monoclinic CdP$_4$ [P2$_1$/c, monoclinic], for T = 300 K; DFT-r2SCAN; κ$_L$,a 0.83 W/m-K; lattice thermal conductivity along the b axis 1.5 W/m-K; lattice thermal conductivity κ$_l$ in the c direction 1.3 W/m-K